First-principles data

r2SCAN gives LaY3P4 (Cmmm) an E<sub>form</sub> of -1.84 eV/atom.
r2SCAN+rVV10 gives C<sub>10</sub>H<sub>10</sub>CoN<sub>4</sub>O<sub>4</sub> (P2<sub>1</sub>/c, monoclinic) an E<sub>form</sub> of -0.33 eV/atom.
r2SCAN gives TbBe<sub>13</sub> (Fm-3c, cubic) an E<sub>form</sub> of -0.20 eV/atom.
r2SCAN+rVV10 predicts that Cs<sub>2</sub>SeS<sub>2</sub> (Cmc2<sub>1</sub>, orthorhombic) has an E<sub>form</sub> of -1.02 eV/atom.
r2SCAN predicts that Sr<sub>2</sub>Pd<sub>7</sub>In<sub>12</sub> (P-6, hexagonal) has an E<sub>form</sub> of -0.57 eV/atom.
LDA predicts that MgZnGeO<sub>4</sub> (Cmc2<sub>1</sub>, orthorhombic) (remark: doubtful: it includes the strain energy of another functional's geometry) has an E<sub>form</sub> of -2.22 eV/atom.
r2SCAN+D3(BJ) predicts that C6H8B2O4 (P-1) has an E<sub>form</sub> of -0.77 eV/atom.
HSE06 predicts that Hg<sub>2</sub>SnGeAs<sub>2</sub>P<sub>2</sub> (C2, monoclinic) has an E<sub>form</sub> of -0.02 eV/atom.
r2SCAN gives Na2Zn2O3 (P21/c) an E<sub>form</sub> of -1.58 eV/atom.
PBEsol predicts that HfTaGeAs<sub>3</sub> (Pmm2, orthorhombic) has an E<sub>form</sub> of -0.58 eV/atom.
r2SCAN+rVV10 gives GaAlH4S2BrCl5 (P1) an E<sub>form</sub> of -0.98 eV/atom.
r2SCAN predicts that Hg4S3Se (Pmn21) has an E<sub>form</sub> of -0.23 eV/atom.
r2SCAN predicts that SrNiAl3 (Pnma) has an E<sub>form</sub> of -0.40 eV/atom.
LAK gives HfNiCuSi<sub>2</sub> (I-4m2, tetragonal) (remark: doubtful: it includes the strain energy of another functional's geometry) an E<sub>form</sub> of -0.52 eV/atom.
r2SCAN predicts that CaMn<sub>3</sub>Pd<sub>2</sub> (P6/mmm, hexagonal) has an E<sub>form</sub> of -0.35 eV/atom.
SOGGA predicts that LaCoSi (P4/nmm, tetragonal) has an E<sub>form</sub> of -0.76 eV/atom.
r2SCAN gives CaHf<sub>3</sub>N<sub>4</sub> (R-3m, rhombohedral) an E<sub>form</sub> of -1.86 eV/atom.
HSE06 predicts that Ca<sub>2</sub>FeNi<sub>3</sub>P<sub>4</sub> (P-4m2, tetragonal) (remark: not the ground state; doubtful: the cell isn't fully relaxed) has an E<sub>form</sub> of -0.80 eV/atom.
rVV10 gives Cs<sub>2</sub>MgGe<sub>3</sub>Se<sub>8</sub> (P2<sub>1</sub>2<sub>1</sub>2<sub>1</sub>, orthorhombic) an E<sub>form</sub> of -0.70 eV/atom.
r2SCAN predicts that Ba<sub>12</sub>Pd<sub>6</sub>In (Im-3, cubic) has an E<sub>form</sub> of -0.45 eV/atom.
r2SCAN+rVV10 gives PtHfTeSe<sub>6</sub> (P1, triclinic) an E<sub>form</sub> of -0.65 eV/atom.
MACE-MPA-0 (machine-learned potential) gives Hg4SnS5 (R-3m) an E<sub>form</sub> of -0.07 eV/atom.
BLYP gives Sr<sub>2</sub>NaLaIr (P4/mmm, tetragonal) an E<sub>form</sub> of -0.38 eV/atom.
rev-vdW-DF2 gives ZrSeHBr (R3m, rhombohedral) an E<sub>form</sub> of -1.28 eV/atom.